La2AuGe3 [#12] was studied in r2SCAN meta-GGA, where its g(EF) equals 0.49 per eV per atom.
Within r2SCAN meta-GGA, YAcCu2Ge2 [#164] is found to have a g(EF) of 0.24 per eV per atom.
Within r2SCAN meta-GGA, Mn2Pu3N6 [#139] is found to have a g(EF) of 0.68 per eV per atom.
Within r2SCAN meta-GGA, MgIn3Ga [#2] is found to have a g(EF) of 0.36 per eV per atom.
Within r2SCAN meta-GGA, Pd6CuAg2 [#12] is found to have a g(EF) of 0.96 per eV per atom.
Within r2SCAN meta-GGA, ScHfPt4Al2 [#187] is found to have a g(EF) of 0.55 per eV per atom.
Ca8Mg2Zn [C2/m] was studied in r2SCAN meta-GGA, where its g(EF) equals 1.12 per eV per atom.
Mg6NiBi2 [#189] was studied in r2SCAN meta-GGA, where its g(EF) equals 0.13 per eV per atom.
SrSb3 [C2/m] was studied in r2SCAN+rVV10, where its g(EF) equals 0.15 per eV per atom.
ZrCuAs2 [I4/mmm] was studied in r2SCAN meta-GGA, where its g(EF) equals 0.32 per eV per atom.
Within r2SCAN meta-GGA, CaB2C2 [#127] is found to have a g(EF) of 0.11 per eV per atom.
Y3Ga4Al2 [#12] was studied in r2SCAN meta-GGA, where its g(EF) equals 0.36 per eV per atom.
Within r2SCAN meta-GGA, Hf15In4Al [P4/mmm] is found to have a g(EF) of 0.72 per eV per atom.
Within r2SCAN meta-GGA, Cs3Na2HgF9 [#164] is found to have a g(EF) of 0.61 per eV per atom.
Within r2SCAN meta-GGA, Y2Zr3Rh2 [C2/m] is found to have a g(EF) of 0.95 per eV per atom.
Pd6SnTe [#123] was studied in r2SCAN meta-GGA, where its g(EF) equals 0.62 per eV per atom.
Within r2SCAN meta-GGA, SrPd9Ga2 [#141] is found to have a g(EF) of 0.41 per eV per atom.
Within r2SCAN meta-GGA, Ca4Ga2Sn5 [#10] is found to have a g(EF) of 0.39 per eV per atom.
Zr3Ir2CuZnGa2 [#38] was studied in r2SCAN meta-GGA, where its g(EF) equals 0.48 per eV per atom.
Within r2SCAN meta-GGA, Ho3Co2Ge4 [#12] is found to have a g(EF) of 0.46 per eV per atom.
Pd3TlH [#221] was studied in r2SCAN meta-GGA, where its g(EF) equals 0.079 per eV per atom.
Sc6CuAl3 [P21/m] was studied in r2SCAN meta-GGA, where its g(EF) equals 0.74 per eV per atom.
Sc5Al2Bi2 [Cmce] was studied in r2SCAN meta-GGA, where its g(EF) equals 0.57 per eV per atom.
Within r2SCAN meta-GGA, FeRh5In4 [#123] is found to have a g(EF) of 0.35 per eV per atom.
Within r2SCAN meta-GGA, Ta4CS5 [#12] is found to have a g(EF) of 0.16 per eV per atom.
Within r2SCAN meta-GGA, La2Pt4Ge3As [P-4m2] is found to have a g(EF) of 0.61 per eV per atom.
ScPd2Pt5 [#139] was studied in r2SCAN meta-GGA, where its g(EF) equals 1.01 per eV per atom.
LaMgSn [#194] was studied in r2SCAN meta-GGA, where its g(EF) equals 0.22 per eV per atom.
Hf2Cu3Ag [P4mm] was studied in r2SCAN meta-GGA, where its g(EF) equals 0.37 per eV per atom.
Within r2SCAN+rVV10, AgTe4Se7 [Cm] is found to have a g(EF) of 0.33 per eV per atom.
Hf3CuAu2Al3 [#189] was studied in r2SCAN meta-GGA, where its g(EF) equals 0.33 per eV per atom.
La11Pd4Ag9 [Cmmm] was studied in r2SCAN meta-GGA, where its g(EF) equals 0.79 per eV per atom.